formula; symmetry; system; functional; BEEF-vdW ensemble spread in ΔE_ads(CO) [eV]
ZrTaC2; R-3m; (10-14) surface; the study of adsorption in BEEF-vdW (on RPBE's structures); 0.14